titanium tantalum silicide TiTaSi4 [F222]
functional: PET-OMat-S (machine-learned potential)
cell volume: 346.8 Å³
number of formula units Z: 4

sodium indium bromide Na2In3Br5 [C2/m]
functional: PET-MAD-S 1.6 (machine-learned potential)
volume of the unit cell: 643.0 Å³
number of formula units Z: 2